Sc2Ru2Al [Immm, no. 71] was studied in r2SCAN meta-GGA, where its min. optical phonon freq. at Γ (imag. as negative) equals 115.2 cm⁻¹. Within r2SCAN + SOC, p-type carriers in SnGe4Te4Se [R3m, no. 160] (remark: The undoped crystal's own electrons and holes change the coefficient by 10 μV/K or more up to 10¹⁸ per cm³ at 600 K and up to 10¹⁹ at 900 K, and the second set's often at heavier doping and lower temperature too. Those values hang on the gap, and on giving electrons and holes the same relaxation time. r2SCAN usually makes a gap too narrow. HSE06 gives these bands a gap of 0.61 eV) is found to have a thermoelectric power at 900 K and a carrier density of 1e+18 cm⁻³ of 33 μV/K, a thermoelectric power at 900 K and a carrier density of 1e+19 cm⁻³ of 263 μV/K, a thermoelectric power at 900 K and a carrier density of 1e+20 cm⁻³ of 244 μV/K and a thermoelectric power at 900 K and a carrier density of 1e+21 cm⁻³ of 87 μV/K. Within HSE06 hybrid DFT, YZrIr2Al [I-4m2] (-1.2% uniaxial strain along [001]) is found to have a volume per atom of 19.7 Å3/atom. Within r2SCAN meta-GGA, Zr2PtIn [P4/mmm] is found to have a nearest-neighbour Zr–Pt distance of 2.89 Å and a closest In–In contact distance of 3.10 Å.